Simulation summary

Formula, Symmetry, Case, Theory, Result
Ir3Co (100), "Imm2, No. 44", thickness t = 6.7 Å, GGA-PBEsol, net moment 0.53 μB/atom
TlAgPdF6, "P4_2nm, No. 102", -, r²SCAN, volume 17.1 Å³/atom
high-temperature BaSiO3(001) grown on α-CaF2(110), -, -, r2SCAN+rVV10, work of separation 0.998 J/m²; shortest distance across 2.23 Å; interface dipole 0.253 eV
Ta2Ni3Si, "R-3m, No. 166", -, r²SCAN, states at Fermi level with spin-orbit coupling 0.50 per eV per atom; cohesive energy with spin-orbit coupling 6.08 eV/atom